Simulation summary

TiFe₂Pt₉ (P4/mmm)
functional: r²SCAN
PDOS(EF) of titanium 3d orbitals per eV per atom of Ti: 0.23
PDOS(EF) of iron 3d orbitals per eV per atom of Fe: 0.32
PDOS(EF) of platinum 5d orbitals per eV per atom of Pt: 0.66

Hf₀.₃₇₅Zr₀.₆₂₅O₂ (Pbca), random solid solution
functional: HSE06
computed electronic band gap: 5.52 eV

SnHg₃S₄ (P4̄3m)
functional: HISS
average electron effective mass: 0.54 m_0

Y₂Ir₂In (Immm)
functional: r²SCAN
principal EFG component Vzz at the Y site: -6.52 ×10²¹ V/m²
quadrupole asymmetry parameter for yttrium: 0.44
principal EFG component Vzz at the In site: 22.7 ×10²¹ V/m²
quadrupole asymmetry parameter for indium: 0.63
In NQCC (absolute value): 423 MHz
highest pure quadrupole resonance frequency of indium: 68.2 MHz